First-principles data

crystal, symmetry, method, remark, result
Mn2NiTeO6, P21/c, PBE+U, -, magnetic moment per formula unit 0.00 μB
LiMnF4·H2O, Pnma, r²SCAN+U, -, net moment per formula unit 4.00 μB
CoBe3, I4/mmm, r2SCAN, -, magnetic moment 0.00 μB per formula unit
MgZn2BeTe4, Pmn21, r²SCAN+rVV10, -, total spin moment 0.00 μB per formula unit
Ca2InGe2, P4/mbm, PBEsol, -, magnetic moment per formula unit 0.00 μB
Zn5Ga16Sn3Sb24, P2, r2SCAN, -, magnetic moment per formula unit 0.00 μB
NiMn2S4, Fd-3m, r2SCAN, -, total spin moment 6.00 μB per formula unit
MnBi2Te4, R-3m, TPSS, other calculations of this phase find no net moment, net moment per formula unit 5.00 μB
TlGa(SO4)2F2, P21/c, r²SCAN+rVV10, -, net magnetic moment per formula unit 0.00 μB
Ni3RhSi4, Pmn21, r2SCAN, -, net moment 0.00 μB per formula unit
Co3Au3Sn2, R-3m, LDA (VWN), another spin order may be lower, total spin moment per formula unit 3.56 μB
Cs5LuNi4O10, I-4, r2SCAN, -, magnetic moment per formula unit 0.00 μB
Co4N, Pm-3m, WC, -, magnetic moment 6.18 μB/formula unit
Sc2Rh3Au3, Pmmm, r²SCAN+rVV10, -, magnetic moment per formula unit 0.00 μB
Rh4SbTe7, P3m1, optB86b-vdW, -, net moment 0.00 μB/formula unit
Ba2YFe3O8, P4/mmm, r2SCAN, -, net magnetic moment 0.00 μB/formula unit
V3ReS6Se2, P3m1, vdW-DF-cx, another spin order may be lower, total spin moment per formula unit 1.39 μB
PbMn2Cl6, P-31m, PBEsol, other calculations of this phase find no net moment, total spin moment 10.00 μB per formula unit
SrAu2Ga2, Pmmn, r2SCAN, -, total spin moment 0.00 μB per formula unit
Ta3Si, P42/n, r2SCAN, -, total magnetic moment 0.00 μB/formula unit
KFe2As2, I4/mmm, AM05, other calculations of this phase find no net moment, net moment 1.45 μB per formula unit
Ti3Fe2Pd, P4/mmm, r2SCAN, -, magnetic moment per formula unit 0.00 μB
Cu2As2O7, C2/c, r2SCAN, -, net magnetic moment 0.00 μB per formula unit
ReCu3As2Se2, Cmm2, r2SCAN, -, magnetic moment 0.00 μB/formula unit